Calculated properties

- BaYbS2 in R-3m: r²SCAN+rVV10 volume of the conventional unit cell (hexagonal axes, Z = 3) 315.2 Å³, volume per atom 26.27 Å³
- Cs2RbH3 in P-3m1: DFT-r2SCAN conventional cell volume (Z = 1) 157.4 Å³
- Sr2Ca2IBr7 in Cm: DFT (LDA) unit cell volume 781.5 Å³, number of atoms in the cell 24, volume per atom 32.56 Å³
- Ta2VO6 in P4_2/mnm: DFT-r2SCAN (remark: not the ground state) unit-cell volume 207.5 Å³, number of formula units Z 2
- platinum: MS-B86bl conventional cell volume (4 atoms) 59.73 Å³
- K4BaS3 in R-3m: DFT-r2SCAN unit cell volume (hexagonal axes, Z = 3) 790.3 Å³
- hafnium indium carbide in R3m: DFT-HSE06 cell volume V (hexagonal axes) 211.9 Å³, number of formula units Z 3
- TiAg in Pmma: DFT-PBEsol conventional cell volume 65.18 Å³, number of atoms in the cell 4, volume per atom 16.29 Å³
- HgCo2O4 in Fd-3m: r²SCAN+U unit cell volume 597.5 Å³, number of atoms in the cell 56
- rock-salt AlSb in Fm-3m: SevenNet-0 (machine-learned potential) volume of the conventional unit cell 190.2 Å³, number of formula units Z 4
- orthorhombic GdVO3: r²SCAN+U cell volume (Z = 4) 229.8 Å³, volume per atom 11.49 Å³
- zircon (ZrSiO4): r²SCAN+rVV10 volume of the conventional unit cell 261.1 Å³, number of atoms in the cell 24